Calculated properties

Y2TiVO6 in P21/c was studied in r²SCAN+U, where its vibrational contribution to the free energy at 50 K equals 64 meV/atom, its vibrational contribution to the free energy at 100 K equals 63 meV/atom, its vibrational contribution to the free energy at 200 K equals 55 meV/atom, its vibrational contribution to the free energy at 298 K equals 39 meV/atom, its vibrational contribution to the free energy at 600 K equals -45 meV/atom and its vibrational contribution to the free energy at 1000 K equals -212 meV/atom.

yttrium bismuth iodide (YBiI₆) in C2 was studied in r²SCAN+rVV10, where its ΔHf equals -1.06 eV per atom.

amorphous Zr39Ti35Si26 oxide was studied in r²SCAN+rVV10 (remark: a learned potential made the glass), where its Cahill–Pohl κ_min at 300 K equals 1.1 W m-1 K-1, its high-T Cahill-Watson-Pohl minimum thermal conductivity equals 1.3 W m-1 K-1, its longitudinal speed of sound equals 5.88 km/s and its S-wave velocity equals 3.23 km/s.

intermetallic W₂Ta in Cmmm was studied in HSE06, where its density of states within about 0.2 eV of the Fermi energy equals 0.381 states/eV per atom.